* Y2Au6In in #164: r²SCAN plasma frequency 4.66 eV, rms Fermi velocity 6.85 ×10⁵ m/s, resistivity times mean free path 16.8 ×10⁻¹⁶ Ω m², lowest plasma frequency 4.12 eV, highest plasma frequency 4.91 eV, resistivity times mean free path along best axis 15.9 ×10⁻¹⁶ Ω m²
* TiWC in #14: r²SCAN plasma frequency 3.03 eV, rms Fermi velocity 4.18 ×10⁵ m/s, resistivity times mean free path 23.3 ×10⁻¹⁶ Ω m², lowest plasma frequency 2.88 eV, highest plasma frequency 3.20 eV, resistivity times mean free path along best axis 20.5 ×10⁻¹⁶ Ω m²
* FeCoSi in #189: r²SCAN plasma frequency 2.43 eV, rms Fermi velocity 2.67 ×10⁵ m/s, resistivity times mean free path 30.6 ×10⁻¹⁶ Ω m², lowest plasma frequency 2.41 eV, highest plasma frequency 2.44 eV, resistivity times mean free path along best axis 23.4 ×10⁻¹⁶ Ω m²
* ScFeNi2C in #123: r²SCAN plasma frequency 3.23 eV, rms Fermi velocity 3.10 ×10⁵ m/s, resistivity times mean free path 15.2 ×10⁻¹⁶ Ω m², lowest plasma frequency 3.02 eV, highest plasma frequency 3.33 eV, resistivity times mean free path along best axis 15.1 ×10⁻¹⁶ Ω m²
* Zr3TiN4 in #166: r²SCAN plasma frequency 6.79 eV, rms Fermi velocity 7.66 ×10⁵ m/s, resistivity times mean free path 8.70 ×10⁻¹⁶ Ω m², lowest plasma frequency 6.71 eV, highest plasma frequency 6.94 eV, resistivity times mean free path along best axis 8.65 ×10⁻¹⁶ Ω m²
* Li3MnSb4O12 in P1: r²SCAN+U plasma frequency 2.25 eV, rms Fermi velocity 5.58 ×10⁵ m/s, resistivity times mean free path 55.5 ×10⁻¹⁶ Ω m², lowest plasma frequency 1.88 eV, highest plasma frequency 2.60 eV, resistivity times mean free path along best axis 44.2 ×10⁻¹⁶ Ω m²
* Zr4RuBi2 in #140: r²SCAN plasma frequency 1.96 eV, rms Fermi velocity 2.03 ×10⁵ m/s, resistivity times mean free path 31.7 ×10⁻¹⁶ Ω m², lowest plasma frequency 1.32 eV, highest plasma frequency 2.84 eV, resistivity times mean free path along best axis 15.9 ×10⁻¹⁶ Ω m²
* Ba3Ir4Ge16 in #139: r²SCAN plasma frequency 2.75 eV, rms Fermi velocity 3.51 ×10⁵ m/s, resistivity times mean free path 24.9 ×10⁻¹⁶ Ω m², lowest plasma frequency 2.44 eV, highest plasma frequency 2.89 eV, resistivity times mean free path along best axis 22.4 ×10⁻¹⁶ Ω m²
* NiCu2Al6 in Immm: r²SCAN plasma frequency 7.66 eV, rms Fermi velocity 10.4 ×10⁵ m/s, resistivity times mean free path 9.04 ×10⁻¹⁶ Ω m², lowest plasma frequency 7.40 eV, highest plasma frequency 7.96 eV, resistivity times mean free path along best axis 8.37 ×10⁻¹⁶ Ω m²
* Sc2HfAl3 in #74: r²SCAN plasma frequency 3.80 eV, rms Fermi velocity 3.99 ×10⁵ m/s, resistivity times mean free path 14.9 ×10⁻¹⁶ Ω m², lowest plasma frequency 3.29 eV, highest plasma frequency 4.04 eV, resistivity times mean free path along best axis 12.9 ×10⁻¹⁶ Ω m²
* Pt5InTe in #123: r²SCAN plasma frequency 4.87 eV, rms Fermi velocity 6.22 ×10⁵ m/s, resistivity times mean free path 13.8 ×10⁻¹⁶ Ω m², lowest plasma frequency 4.43 eV, highest plasma frequency 5.64 eV, resistivity times mean free path along best axis 10.3 ×10⁻¹⁶ Ω m²
* ScRh3 in #194: r²SCAN plasma frequency 4.97 eV, rms Fermi velocity 4.76 ×10⁵ m/s, resistivity times mean free path 10.2 ×10⁻¹⁶ Ω m², lowest plasma frequency 4.91 eV, highest plasma frequency 5.00 eV, resistivity times mean free path along best axis 9.46 ×10⁻¹⁶ Ω m²
* MgHfIrCu in #216: r²SCAN plasma frequency 5.23 eV, rms Fermi velocity 5.20 ×10⁵ m/s, resistivity times mean free path 10.4 ×10⁻¹⁶ Ω m²
* Rh3Pt5 in #65: r²SCAN plasma frequency 7.09 eV, rms Fermi velocity 4.34 ×10⁵ m/s, resistivity times mean free path 4.94 ×10⁻¹⁶ Ω m², lowest plasma frequency 6.87 eV, highest plasma frequency 7.30 eV, resistivity times mean free path along best axis 4.68 ×10⁻¹⁶ Ω m²
* Cu3Se2Cl in Cc: r²SCAN plasma frequency 2.60 eV, rms Fermi velocity 2.87 ×10⁵ m/s, resistivity times mean free path 22.6 ×10⁻¹⁶ Ω m², lowest plasma frequency 2.43 eV, highest plasma frequency 2.75 eV, resistivity times mean free path along best axis 20.7 ×10⁻¹⁶ Ω m²
* Nb3V2Rh in #65: r²SCAN plasma frequency 4.01 eV, rms Fermi velocity 3.93 ×10⁵ m/s, resistivity times mean free path 13.0 ×10⁻¹⁶ Ω m², lowest plasma frequency 3.35 eV, highest plasma frequency 4.64 eV, resistivity times mean free path along best axis 10.1 ×10⁻¹⁶ Ω m²
* Sr8Pd5Pt in #82: r²SCAN plasma frequency 2.63 eV, rms Fermi velocity 4.32 ×10⁵ m/s, resistivity times mean free path 34.0 ×10⁻¹⁶ Ω m², lowest plasma frequency 2.62 eV, highest plasma frequency 2.63 eV, resistivity times mean free path along best axis 33.9 ×10⁻¹⁶ Ω m²
* La4Ge2Bi in #122: r²SCAN plasma frequency 1.45 eV, rms Fermi velocity 1.91 ×10⁵ m/s, resistivity times mean free path 49.8 ×10⁻¹⁶ Ω m², lowest plasma frequency 1.23 eV, highest plasma frequency 1.81 eV, resistivity times mean free path along best axis 32.7 ×10⁻¹⁶ Ω m²
* AcPd4Al in Cmmm: r²SCAN plasma frequency 3.60 eV, rms Fermi velocity 6.06 ×10⁵ m/s, resistivity times mean free path 24.8 ×10⁻¹⁶ Ω m², lowest plasma frequency 3.21 eV, highest plasma frequency 4.09 eV, resistivity times mean free path along best axis 19.0 ×10⁻¹⁶ Ω m²
* Cm2TeI2 in #166: r²SCAN+rVV10 plasma frequency 1.53 eV, rms Fermi velocity 2.91 ×10⁵ m/s, resistivity times mean free path 66.9 ×10⁻¹⁶ Ω m², lowest plasma frequency 0.18 eV, highest plasma frequency 1.87 eV, resistivity times mean free path along best axis 44.9 ×10⁻¹⁶ Ω m²
* AuIn6Bi2 in P2/m: r²SCAN+rVV10 plasma frequency 4.41 eV, rms Fermi velocity 7.84 ×10⁵ m/s, resistivity times mean free path 21.3 ×10⁻¹⁶ Ω m², lowest plasma frequency 3.55 eV, highest plasma frequency 5.42 eV, resistivity times mean free path along best axis 15.1 ×10⁻¹⁶ Ω m²
* Ti5Co3 in #123: r²SCAN plasma frequency 3.60 eV, rms Fermi velocity 3.35 ×10⁵ m/s, resistivity times mean free path 13.3 ×10⁻¹⁶ Ω m², lowest plasma frequency 2.72 eV, highest plasma frequency 3.97 eV, resistivity times mean free path along best axis 11.0 ×10⁻¹⁶ Ω m²
* Rh3CuIn2 in #123: r²SCAN plasma frequency 4.57 eV, rms Fermi velocity 5.01 ×10⁵ m/s, resistivity times mean free path 13.0 ×10⁻¹⁶ Ω m², lowest plasma frequency 3.87 eV, highest plasma frequency 4.88 eV, resistivity times mean free path along best axis 11.3 ×10⁻¹⁶ Ω m²
* Zr5Ni in #8: r²SCAN plasma frequency 2.75 eV, rms Fermi velocity 2.23 ×10⁵ m/s, resistivity times mean free path 15.8 ×10⁻¹⁶ Ω m², lowest plasma frequency 2.44 eV, highest plasma frequency 3.11 eV, resistivity times mean free path along best axis 12.8 ×10⁻¹⁶ Ω m²